r²SCAN run on tetragonal Ga9Y2Ca (space group P4/mmm) finished: unscreened plasma energy of free electrons = 6.72 eV, lowest plasmon = 13.90 eV, plasmonic quality −ε1/ε2 at 633 nm = 0.71, sunlight absorbed by an opaque piece = 25 %, daylight through a 10 nm film = 13 %, width of hyperbolic range = 0.00 eV
PBEsol run on rhombohedral ordered GaAs0.25Sb0.75 (space group R3m) finished: lowest optical phonon at the zone centre (negative if imaginary) = 37.21 cm⁻¹
r²SCAN run on cubic IrBiBa2O6 (space group Fm-3m) finished: net moment = 0.20 μB/atom
r²SCAN run on monoclinic Dy2(SO3)2(SO4)·2H2O (space group C2/c) finished: shear modulus = 33.6 GPa, Young's modulus = 85.9 GPa, Poisson ratio = 0.28, density = 4.19 g/cm³, hydrostatic bulk modulus = 62.2 GPa, universal anisotropy index = 1.6